formula	symmetry	theory	sunlight absorbed by an opaque piece [%]	daylight through a 10 nm film [%]	width of hyperbolic range [eV]	mean interband ε2 from 800 to 2500 nm
Ba5Sn4	C2/m	r²SCAN	57	32	0.00	11
Nb2Se3	C2/m	r²SCAN+rVV10	61	44	0.00	17
TmPdAs	Pnma	r²SCAN	55	23	0.00	9.4
Ba3Ni(CN)3	P6_3/m	r²SCAN	65	52	0.32	6.8